Calculated properties

[r²SCAN] Ga2 Mo5 Ti1 (P-4m2): mean Bader charge (Ti) = 1.22 e, mean Bader charge (Mo) = -0.06 e, mean Bader charge (Ga) = -0.46 e
[r²SCAN] Fe1 Ir1 Rh1 (P3m1): mean Bader charge (Fe) = 0.57 e, mean Bader charge (Rh) = -0.22 e, mean Bader charge (Ir) = -0.36 e
[r²SCAN] Ag1 Ba1 Ge2 Pd1 (I-4m2): mean Bader charge (Ba) = 1.28 e, mean Bader charge (Pd) = -0.52 e, mean Bader charge (Ag) = -0.24 e, mean Bader charge (Ge) = -0.26 e
[r²SCAN] Cr2 K3 Mn1 Se6 (C2/m): mean Bader charge (K) = 0.78 e, mean Bader charge (Mn) = 1.22 e, mean Bader charge (Cr) = 1.29 e, mean Bader charge (Se) = -1.03 e
[r2SCAN+rVV10] Hg1 Rb1 Sc1 Te3 (Cmcm): mean Bader charge (Rb) = 0.80 e, mean Bader charge (Hg) = 0.01 e, mean Bader charge (Sc) = 1.72 e, mean Bader charge (Te) = -0.84 e
[r2SCAN+rVV10] Ba3PdP4 (Immm): mean Bader charge (Ba) = 1.29 e, mean Bader charge (Pd) = -0.25 e, mean Bader charge (P) = -0.91 e
[r²SCAN] As2 Ba2 O1 Zn2 (C2/m): mean Bader charge (Ba) = 1.41 e, mean Bader charge (Zn) = 0.63 e, mean Bader charge (As) = -1.34 e, mean Bader charge (O) = -1.39 e
[r2SCAN+rVV10] C20H20N2NiO10 (P-1): mean Bader charge (N) = -1.35 e, mean Bader charge (H) = 0.35 e, mean Bader charge (Ni) = 1.38 e, mean Bader charge (C) = 0.35 e, mean Bader charge (O) = -1.26 e